Simulation summary

Formula, Space group, Theory, Result
Al₂GaInAs₂Sb₂, Pm, DFT (LDA), volume of the conventional unit cell (8 atoms) 212.3 Å³
BaRh2Si9, C2/c, HSEsol, volume of the conventional unit cell (Z = 4) 808.3 Å³
GaInGeAs₂, Imm2, r2SCAN+rVV10, volume of the conventional unit cell 493.8 Å³; number of formula units Z 4; volume per atom 24.69 Å³
Mn₂KF₇, C2/c, r2SCAN+U, volume of the conventional unit cell (40 atoms) 603.2 Å³
Al₃C, R3̄m, AM05, "volume of the conventional unit cell (hexagonal axes, Z = 3) 159.8 Å³; volume per atom 13.32 Å³"
Np₂Tl₃NaTe₆, C2/m, r2SCAN+rVV10, volume of the conventional unit cell (24 atoms) 831.1 Å³
K5RbOTe2, I4mm, DFT (r2SCAN), volume of the conventional unit cell 621.2 Å³; number of atoms in the cell 18
Mg2RuPtCu4, I4/mmm, MS-B86bl, volume of the conventional unit cell 216.2 Å³; number of formula units Z 2; volume per atom 13.51 Å³
GaInO₃, Pna2₁, DFT (r2SCAN), volume of the conventional unit cell (Z = 8) 476.8 Å³
W₃V₂Nb₃, Immm, DFT (r2SCAN), volume of the conventional unit cell 256.2 Å³; number of atoms in the cell 16; volume per atom 16.02 Å³
Zn₂SrAs₂, P3̄m1, DFT (LDA), volume of the conventional unit cell (Z = 1) 105.8 Å³
Li2TiSiO5, Pmn21, DFT (r2SCAN), volume of the conventional unit cell (Z = 2) 181.4 Å³
GaIn₄As₃Sb₂, Imm2, PET-OMat-S (machine-learned potential), volume of the conventional unit cell (20 atoms) 501.1 Å³
PdNb₂, P4/nmm, r2SCAN+D3(BJ)-ATM+SOC, volume of the conventional unit cell (Z = 2) 101.1 Å³
BaSrCaWO6, F-43m, DFT (r2SCAN), volume of the conventional unit cell 579.2 Å³; number of formula units Z 4; volume per atom 14.48 Å³
Y2AsO2, I4/mmm, SCAN+rVV10, volume of the conventional unit cell 179.9 Å³; number of formula units Z 2
Al6PSb2As3, Pm, PET-OMat-S (machine-learned potential), volume of the conventional unit cell 302.1 Å³; number of atoms in the cell 12; volume per atom 25.17 Å³
VPd3, I4/mmm, DFT-PBE, volume of the conventional unit cell (Z = 4) 235.6 Å³
alpha′-V₂NaO₅, -, DFT-PBE, volume of the conventional unit cell (16 atoms) 208.3 Å³; volume per atom 13.02 Å³
manganosite (manganese monoxide), -, hybrid DFT (HSE06), volume of the conventional unit cell (8 atoms) 86.80 Å³
HfZr2TiN4, Pmm2, MS2, volume of the conventional unit cell 89.96 Å³; number of formula units Z 1
HfSnP2I2, Pm, PBE+D3(BJ), volume of the conventional unit cell 165.7 Å³; number of formula units Z 1
BaAuSn, P-6m2, DFT (r2SCAN), volume of the conventional unit cell 93.87 Å³; number of atoms in the cell 3
zinc-blende AlP, F-43m, MS2, volume of the conventional unit cell (Z = 4) 164.2 Å³